Simulation summary

compound  space group  system  functional  remark  result
Y3Mg2In  P4/mmm  -  PET-OMAD-S (machine-learned potential)  without LO-TO splitting  ω_max(Γ) 220 cm-1
Tl3PrSm2Se6  #12  -  r2SCAN+rVV10  -  energy spacing of the two uppermost valence bands 1.03 eV
Ti2Pt2CuPdAu2  #115  (1+1) SL  SevenNet-l3i5 (machine-learned potential)  -  bulk elastic modulus 176 GPa
P63/mmc Os(10-10) on I4/m Ti5Se4(110)  -  -  r2SCAN+rVV10  -  W_sep 2.56 J/m2; closest atomic contact across the interface 2.39 Å; interfacial contact potential 1.55 eV
LuY3O6  #5  small electron polaron  r2SCAN  the carrier may be free  trapping energy 0.42 eV; level depth from the CBM (E_CBM − E) 1.69 eV; energy cost of the lattice distortion 1.27 eV; migration barrier 0.42 eV
PdGeS  #29  evaluated at temperature T = 300 K  r2SCAN  -  a-axis phonon thermal conductivity κ_ph 18 W/(m·K); lattice thermal conductivity along [010] 15 W/(m·K); c-axis lattice thermal conductivity 20 W/(m·K)
YBi7W2Te2O24  P1  -  r2SCAN+U  -  E_f -1.76 eV per atom
LaRhGe2(001) surface  #63  8.7 Å thick  vdW-DF2  -  density of states N(E) averaged over approximately E_F ± 0.2 eV 0.715 states/eV per atom